First-principles data

Compound  Space group  Case  Theory  Remark  Result
tetragonal IrNi3Y2Ge4  P-4m2  -  r2SCAN  -  field gradient's asymmetry (Y) 1
tetragonal CaB2C  P42/mbc  -  r2SCAN  -  reflectance (450 nm) 25 %; reflectance (550 nm) 26 %; reflectance (633 nm) 31 %; reflectance (650 nm) 35 %
tetragonal InPt2U  I4/mmm  (001) in-plane biaxial strain of +2%  MACE-MPA-0 (machine-learned potential)  -  volume 20 Å³/atom
cubic Ir3Fe  Pm-3m  at a temperature of 300 K  r2SCAN  metallic, and in good metals electrons carry most of the heat; the lattice part leaves out scattering by electrons, so may be too high  electronic thermal conductivity by Wiedemann Franz at 300 K (PBEsol) 37 W/(m K); lattice thermal conductivity 8.5 W/(m K); isotopically pure lattice thermal conductivity 8.5 W/(m K); lattice thermal conductivity in 100 nm grains 5.9 W/(m K); lattice thermal diffusivity 2.9 mm²/s; isochoric heat capacity 2.88 MJ/(m³ K); heat capacity weighted anharmonic linewidth percent of frequency 1.5
Be3Mn4Si3O12S  P-43n  -  LAK  -  spin moment of Mn 4.09 μB
tetragonal Mg2CaAsN  P4/mmm  -  r2SCAN  -  nearest neighbours (Mg–N) 2.12 Å; nearest neighbours (Ca–N) 2.38 Å; nearest neighbours (Ca–As) 3.00 Å
orthorhombic Si2N2O  Cmc21  complex of F replacing O and P replacing Si  r2SCAN  some electrons of F_O–P_Si(-4) may be the host's own; F_O–P_Si(-4) may not be converged  metastable transition level above valence band (-3/-4) 4.89 eV
monoclinic PtPd2Se6  C2/m  -  r2SCAN+rVV10  -  states at the Fermi level 0.11 per eV per atom